Simulation summary

We ran r²SCAN on AlRu2Sc (Fm-3m) and found that its density is 7.72 g/cm³, its energy above competing phases is 35 meV/atom, its cohesive energy is 5.65 eV/atom and its states at Fermi level is 0.99 per eV per atom.
We ran r²SCAN on SnSbTe2 (R-3m) and found that its density is 6.56 g/cm³, its energy above competing phases is 136 meV/atom, its cohesive energy is 2.64 eV/atom and its states at Fermi level is 0.60 per eV per atom.
When ThAu2LaN2 (P4mm) is calculated with r²SCAN, the density is 10.15 g/cm³, the energy above competing phases is 44 meV/atom, the cohesive energy is 5.59 eV/atom and the states at Fermi level is 0.24 per eV per atom.
When ullmannite-type IrBiSe is calculated with r2SCAN+D4, the density is 12.62 g/cm³ and the energy above competing phases is -84 meV/atom. When it is measured, the density is 12.82 g/cm³ (pyrite type, 298 K, ordered, X-ray density).
When sodium hexafluorotantalate (R-3) is calculated with r²SCAN, the density is 4.04 g/cm³, the energy above competing phases is -68 meV/atom and the cohesive energy is 5.26 eV/atom.
We ran r²SCAN on V2CuO4 (Fd-3m) and found that its density is 5.28 g/cm³, its energy above competing phases is 101 meV/atom, its cohesive energy is 5.68 eV/atom and its states at Fermi level is 0.58 per eV per atom.
When Rb2Li2ZrTe4 (C2/m) is calculated with r²SCAN, the density is 4.54 g/cm³, the energy above competing phases is -4 meV/atom and the cohesive energy is 3.38 eV/atom.
When In2AgNi (Fm-3m) is calculated with GGA-PBEsol (remark: doubtful), the density is 9.594 g/cm³.
When Ca5Si2N6 (C2/m) is calculated with r²SCAN, the density is 3.08 g/cm³, the energy above competing phases is -34 meV/atom and the cohesive energy is 5.08 eV/atom.
We ran r2SCAN+rVV10 on Cd2Br5(CN) (Cm) and found that its density is 3.49 g/cm³, its energy above competing phases is 366 meV/atom and its cohesive energy is 2.85 eV/atom.
When Zn2PtNi (P4/mmm) is calculated with r²SCAN, the density is 12.40 g/cm³, the cohesive energy is 3.74 eV/atom and the states at Fermi level is 0.27 per eV per atom.
When NdPtGe (Imm2) is calculated with GGA-PBE, the density is 10.78 g/cm³ and the states at Fermi level is 0.65 per eV per atom.
We ran r2SCAN+D4 on platinum ditelluride (P21/c) and found that its density is 9.99 g/cm³, its energy above competing phases is 167 meV/atom and its states at Fermi level is 0.42 per eV per atom. As measured, PtTe2 (moncheite, P-3m1) has a density of 10.16 g/cm³.
We ran GGA-PBE on LaBi2O4Cl (P4/mmm) and found that its density is 7.39 g/cm³ and its cohesive energy is 4.89 eV/atom.
We ran r²SCAN on β-ZrSi (Cmcm) and found that its density is 5.62 g/cm³, its energy above competing phases is -103 meV/atom, its cohesive energy is 6.15 eV/atom and its states at Fermi level is 0.24 per eV per atom. Experimentally, ZrSi (FeB type, Pnma) has a density of 5.65 g/cm³ (x-ray).
When InScLi2 (Fm-3m) is calculated with GGA-PBEsol, the density is 4.12 g/cm³ and the states at Fermi level is 0.27 per eV per atom.